Computed values

beta-Ga2O3 [C2/m, no. 12], Ge–Be complex (Ge_Ga–Be_Ga) by hybrid DFT (HSE06) -> complex binding energy for Be_Ga⁰ + Ge_Ga⁺¹ -> (Be_Ga-Ge_Ga)⁺¹ (isolated defects minus complex) 0.09 eV, complex binding energy for Be_Ga⁻¹ + Ge_Ga⁺¹ -> (Be_Ga-Ge_Ga)⁰ (isolated defects minus complex) 0.44 eV
cubic H6RuSr2 [Fm-3m, no. 225] by G0W0+BSE -> real part of the complex refractive index at 589 nm with excitonic effects 2.080
orthorhombic AlGa2Y2 [Immm, no. 71] by DFT (r2SCAN) -> magnetic moment per atom 0.1 μ_B/atom
tetragonal Ag2MgSnTe4 [I-4, no. 82] by r²SCAN + SOC (remark: The undoped crystal's own electrons and holes change the coefficient by 10 μV/K or more up to 10¹⁸ per cm³ at 600 K and up to 10¹⁹ at 900 K, and the second set's often at heavier doping and lower temperature too. Those values, of which some even have their sign reversed, hang on the gap, and on giving electrons and holes the same relaxation time. r2SCAN usually makes a gap too narrow. HSE06 gives these bands a gap of 0.89 eV) -> Seebeck coefficient at zero doping and 300 K with 1/τ(E) ∝ DOS(E) -808 μV/K, Seebeck coefficient at zero doping and 600 K with 1/τ(E) ∝ DOS(E) -389 μV/K, Seebeck coefficient at zero doping and 900 K with 1/τ(E) ∝ DOS(E) -243 μV/K